Simulation summary

Formula	Space group	Case	Method	Remark	Result
LiH3O2	C2/m	+1.5% (001) biaxial strain, out-of-plane dimension fixed	HSE06+D3	-	average nearest-neighbor distance 1.149 Å; minimum first-shell coordination distance d_min of O 0.967 Å; longest center-to-vertex distance in the O coordination polyhedron 1.002 Å
ordered Mg0.75Hg0.25Te0.75Se0.25	R3m	-	PBEsol+D3	-	ΔEf -0.69 eV per atom
indium orthoborate	P-62c	neutral oxygen vacancy	r²SCAN	-	change in net magnetic moment per vacancy 0.00 μB
P2Se	Pm	-	r2SCAN+rVV10	-	3p orbital population per P atom (occupied states) 3.2; 4p orbital population per Se atom (occupied states) 4.2; centre of gravity of the occupied Se 4p states with respect to the top of the valence band -3.50 eV
Ag2ZnIn2S5	Cm	indium vacancy, Wyckoff 2a (0.81, 0, 0.8), at the chemical potential limit that most favors the defect	r2SCAN with HSE06 band edges	further charges may be stable	defect formation energy E^f for a mid-gap Fermi level 1.92 eV
BaCF	C2/m	-	r²SCAN	-	46 component of the elastic stiffness tensor in Voigt notation 9.0 GPa
Rb2SrThS4	P2/m	strontium-on-thorium antisite defect	r2SCAN+rVV10 with HSE06 band edges	further charges may be stable	ZPL of the conduction-band-to-defect transition (initial charge state -1) 1.94 eV
BaPb3I8	R-3m	-	r2SCAN+rVV10	-	ΔEf -1.03 eV per atom
SiSeS	P21/c	at 600 K	r2SCAN+rVV10	-	κL,a 0.62 W/m-K; κL along b 1.4 W/m-K; lattice thermal conductivity along [001] 2.8 W/m-K
Zn4InGaO7	P6_3/mmc	mobile electrons	r2SCAN+SOC	-	600 K Seebeck coefficient when doped to 1e+18 carriers per cubic centimeter -381 uV/K; 600 K Seebeck coefficient when doped to 1e+19 carriers per cubic centimeter -183 uV/K
Sc2Rh4Cu2B	I4/mmm	-	MACE-MPA-0 (machine-learned potential)	-	Hill-averaged shear modulus GH 50.04 GPa; Hill-averaged Young's modulus 136.2 GPa; elastic stiffness coefficient c11 282.4 GPa; elastic stiffness coefficient c12 84.70 GPa; elastic stiffness coefficient c13 128.2 GPa; elastic stiffness coefficient c33 225.1 GPa
CuMg2AlSe4	I-42m	-	DD-RSH-CAM with spin-orbit coupling	-	computed energy band gap 3.65 eV
Bi3TcO7	P21	-	r²SCAN	-	total magnetic moment per atom 0.18 μ_B/atom
Cu2In4SbPSe4	C222	-	PET-OMat-S (machine-learned potential)	without LO-TO splitting	ω_max(Γ) 293 cm⁻¹
Hf2TiHg3B4	P-3m1	-	PBEsol	-	modulus of rigidity 72 GPa; elastic modulus (E) 186 GPa
Bi2MoO6	Pca21	(110) surface	r2SCAN+rVV10	-	surface energy per unit area 0.83 J/m^2